Calculated properties

According to vdW-DF-C09, Sn4SSe3 (R-3m) (-3.6% uniaxial strain along [1-100]) has an energy relative to the unstrained cell of 6.082 meV/atom and a uniaxial stress, positive in tension of -1.925 GPa.
At the r2SCAN+rVV10 level, monoclinic Sr6Bi2SbN (P21/c) shows a mean Bader charge (Sr) of 1.36 e, a mean Bader charge (Bi) of -2.03 e, a mean Bader charge (Sb) of -2.05 e and a mean Bader charge (N) of -2.08 e.
At the r2SCAN+U+rVV10 level, monoclinic NiSnF4 (C2) shows an energy above hull of 47 meV/atom, a density of 5.10 g/cm³ and a formation energy with spin-orbit coupling of -2.307 eV/atom.
At the PBEsol level, rhombohedral In2BAl2N5 (R3m) shows a theoretical band gap of 0.78 eV.